## Al3AuPt4La2 [P-4m2]
r²SCAN results
interband ε2 (0.5 eV): 108
interband ε2 (0.75 eV): 63
interband ε2 (1 eV): 39
interband ε2 (1.25 eV): 25
interband ε2 (1.5 eV): 19
interband ε2 (2 eV): 14

## SrBiO3 [R-3]
r²SCAN results
interband ε2 (0.5 eV): 19
interband ε2 (0.75 eV): 3.7
interband ε2 (1 eV): 0.84
interband ε2 (1.25 eV): 0.39
interband ε2 (1.5 eV): 0.18
interband ε2 (2 eV): 0.02